DFT results

Crystal & Space group & Theory & Result \\
\hline
PdPt5Cu4 & P2/m, #10 & HSE06 & volume of the conventional unit cell (Z = 1) 139.9 Å³; volume per atom 13.99 Å³ \\
Zn2(OH)3Cl & Pnma, #62 & r²SCAN & unit cell volume (Z = 4) 394.6 Å³ \\
BaAgCl6 & R-3m, #166 & SevenNet-0 (machine-learned potential) & volume of the conventional unit cell (hexagonal axes, Z = 3) 667.9 Å³ \\
La4NiPt2 & C2/m, #12 & r²SCAN & unit-cell volume (14 atoms) 402.1 Å³; volume per atom 28.72 Å³ \\
V3W5Cu2 & P-1, #2 & r²SCAN & cell volume V (Z = 8) 1145 Å³ \\
covellite CuS & P63/mmc & BLYP & volume of the conventional unit cell (12 atoms) 222.0 Å³; volume per atom 18.50 Å³ \\
HfTiWPd & P4mm, #99 & SevenNet-0 (machine-learned potential) & volume of the unit cell 69.36 Å³; number of formula units Z 1; volume per atom 17.34 Å³ \\
MgLaCuGa & F-43m, #216 & r²SCAN & unit cell volume 342.2 Å³; number of atoms in the cell 16 \\
fluorite-type ScH2 & Fm-3m & PET-OMAD-S (machine-learned potential) & unit cell volume (12 atoms) 105.4 Å³ \\
Mn2Cr3AlS8 & R-3m, #166 & HISS & volume of the unit cell (hexagonal axes) 780.5 Å³; number of atoms in the cell 42 \\
MgTi10H8 & Immm, #71 & GGA-PBE & cell volume (38 atoms) 405.8 Å³; volume per atom 10.68 Å³ \\
Sr2Cu(HSeO3)2(SeO3)2 & P-1, #2 & r2SCAN+U & cell volume V (Z = 1) 299.5 Å³ \\
Li2TcGaH6 & Cm, #8 & r²SCAN & unit-cell volume 213.4 Å³; number of atoms in the cell 20 \\
NbCuAlSi & Pmmm, #47 & r²SCAN & unit-cell volume (Z = 1) 56.44 Å³ \\
Ni2AuSn & F-43m, #216 & GGA-PBEsol & cell volume V 232.7 Å³; number of atoms in the cell 16; volume per atom 14.54 Å³ \\
Ba2Al3Sn & Pmm2, #25 & N12 & volume of the unit cell 178.3 Å³; number of atoms in the cell 6 \\
WRu2Cu & Pmmm & AM05 & volume of the unit cell (4 atoms) 54.04 Å³ \\
BaNi2Ge2 & I4/mmm, #139 & GGA-PBEsol & cell volume V (Z = 2) 196.2 Å³ \\
Na3MgIn3Br8 & R-3m, #166 & r2SCAN+rVV10 & unit cell volume (hexagonal axes, 45 atoms) 1404 Å³; volume per atom 31.19 Å³ \\
tricalcium diphosphide & Pnma, #62 & r²SCAN & cell volume V 506.6 Å³; number of formula units Z 4; volume per atom 25.33 Å³ \\
ZrNbW4 & F-43m, #216 & PET-OMAD-S (machine-learned potential) & cell volume 422.7 Å³; number of formula units Z 4 \\
CdSeO3·H2O & Pnma, #62 & r2SCAN+rVV10 & volume of the conventional unit cell 378.2 Å³; number of formula units Z 4 \\
β-dimagnesium diphosphate & C2/m, #12 & HISS & unit cell volume 232.4 Å³; number of atoms in the cell 22 \\
cadmium metatantalate & C2/m, #12 & MACE-MPA-0 (machine-learned potential) & unit cell volume (18 atoms) 250.9 Å³ \\